Simulation summary

Crystal  Space group  Theory  Cell volume (Z = 4) [Å³]  Volume per atom [Å³]
IrRh7  Fm-3m  DFT (LDA)  426.5  13.33